DFT results

Compound & Symmetry & Theory & Phonon contribution to the entropy (T = 50 K) [J/(mol K)] & Phonon contribution to the entropy (T = 100 K) [J/(mol K)] & Phonon contribution to the entropy (T = 200 K) [J/(mol K)] & Phonon contribution to the entropy (T = 298 K) [J/(mol K)] & Phonon contribution to the entropy (T = 600 K) [J/(mol K)] & Phonon contribution to the entropy (T = 1000 K) [J/(mol K)] \\
\hline
NaO$_{6}$Sr$_{3}$Ta & R$\bar{3}$c & r²SCAN & 18 & 72 & 178 & 263 & 437 & 572 \\
InOTi$_{3}$ & Cmcm & r²SCAN & 7.0 & 31.5 & 84.0 & 125.0 & 205.5 & 267.5 \\
Ag2GeTe2Se & Cmc21 & r2SCAN+rVV10 & 65.4 & 132.6 & 222.6 & 279.6 & 382.8 & 458.4 \\
Ga$_{2}$Se$_{2}$SrTe$_{2}$ & Cccm & r2SCAN+rVV10 & 47.6 & 119.0 & 220.5 & 286.3 & 405.3 & 494.2 \\
K3OI & Pm-3m & r2SCAN+rVV10 & 36.0 & 88.5 & 161.0 & 208.0 & 293.0 & 356.5 \\
Nb3Se4 & P63/m & r²SCAN & 17.5 & 66.5 & 156.8 & 219.8 & 337.4 & 425.6 \\
CaO$_{6}$RhRu & P$\bar{3}$1c & r²SCAN & 12.6 & 43.2 & 113.4 & 174.6 & 310.5 & 420.3 \\
apatite-type O$_{24}$P$_{6}$SSr$_{10}$ & - & r²SCAN & 82 & 271 & 615 & 882 & 1460 & 1943 \\